Computed values

Compound, Symmetry, Case, Theory, Remark, Average lattice thermal conductivity at 300 K (r2SCAN+U) [W/m-K], "Lattice thermal conductivity along the least conductive direction at 300 K (BTE, r2SCAN+U) [W/m-K]", "Lattice thermal conductivity anisotropy κ_max/κ_min at 300 K (r2SCAN+U, BTE)"
HgNiO2, R-3m, temperature: 300, Boltzmann equation in r2SCAN+U, without scattering by spins, 21.3, 17.15, 1.72